{"compound": "I4 Nb2 Se3 Te1", "space_group": "Cm", "system": "hydrogen at an interstitial site (H_i)", "method": "the study of a defect (r²SCAN+rVV10, against HSE06's band edges)", "ΔE_form(H_i, q = +1) at the VBM [eV]": 1.23, "mid-gap defect formation energy in the most favourable chemical-potential limit [eV]": 1.84}